Calculated properties

Task: estimate the PBE result for LaCaBa$_2$Si$_2$ (P$\bar{4}$m2, No. 115).
Answer: total spin moment 0.00 μB/formula unit

Q: What does r2SCAN give for AuIrCr (P4/nmm, No. 129)?
A: The total spin moment is 0.00 μB/formula unit.

Task: estimate the HSE06 result for Mn$_4$CaBaAs$_4$ (Pm, No. 6) (remark: not the ground state).
Answer: total spin moment 16.55 μB/formula unit

Q: What does r2SCAN+rVV10 give for LuLa$_7$ (P6$_3$/mmc, No. 194)?
A: The total spin moment is 0.00 μB/formula unit.

Q: What does r2SCAN give for Al$_3$ReLu$_2$ (P6$_3$/mmc, No. 194)?
A: The total spin moment is 0.00 μB/formula unit.

Q: What does r2SCAN give for Ti7Ir2C6 (R-3m)?
A: The total spin moment is 0.00 μB/formula unit.

Task: estimate the r2SCAN result for Ni$_3$FeNdB (Cmmm, No. 65) (remark: 4f moments left out).
Answer: total spin moment 0.00 μB/formula unit

Q: What does PBE give for V$_2$Mn$_3$Li$_2$Cl$_{12}$ (C2/m, No. 12)?
A: The total spin moment is 0.00 μB/formula unit.

Q: What does HSE06 give for InCdPbF$_7$ (Cm, No. 8)?
A: The total spin moment is 0.00 μB/formula unit.

Task: estimate the LDA result for FeMnTi$_2$ (P4/mmm, No. 123).
Answer: total spin moment 0.43 μB/formula unit

Task: estimate the r2SCAN result for AgNiY (Cmcm, No. 63).
Answer: total spin moment 0.00 μB/formula unit

Task: estimate the r2SCAN+D3(BJ) result for TaSnVS$_6$ (Cm, No. 8) (remark: another spin order may be lower).
Answer: total spin moment 2.00 μB/formula unit

Q: What does r2SCAN give for cubic SnNb$_3$?
A: The total spin moment is 0.5 μB/formula unit.

Q: What does HSE06 give for AlFeF$_5$ (Immm, No. 71) (remark: other calculations of this phase find no net moment)?
A: The total spin moment is 4.00 μB/formula unit.

Task: estimate the r2SCAN result for BeMgTe$_2$ (I$\bar{4}$2d, No. 122).
Answer: total spin moment 0.00 μB/formula unit

Task: estimate the r2SCAN result for InCoTi (P$\bar{6}$2m, No. 189).
Answer: total spin moment 0.14 μB/formula unit

Task: estimate the r2SCAN result for VNaSe$_2$ (R$\bar{3}$m, No. 166).
Answer: total spin moment 2.0 μB/formula unit

Q: What does HSE06 give for GaScO$_3$ (C2/m, No. 12)?
A: The total spin moment is 0.00 μB/formula unit.

Q: What does r2SCAN+rVV10 give for LiCs$_3$Cl$_4$ (Amm2, No. 38)?
A: The total spin moment is 0.00 μB/formula unit.

Task: estimate the r2SCAN result for NbTa$_2$B$_6$ (P6/mmm, No. 191).
Answer: total spin moment 0.00 μB/formula unit

Q: What does r2SCAN give for Pd$_6$MoZr (P4/mmm, No. 123)?
A: The total spin moment is 0.00 μB/formula unit.

Task: estimate the r2SCAN result for NaInSb (P-3m1).
Answer: total spin moment 0.00 μB/formula unit

Task: estimate the r2SCAN result for ThBaTe$_2$ (P6$_3$/mmc, No. 194).
Answer: total spin moment 0.00 μB/formula unit

Task: estimate the r2SCAN+rVV10 result for Sr2Ge3O8 (C2/m).
Answer: total spin moment 0.00 μB/formula unit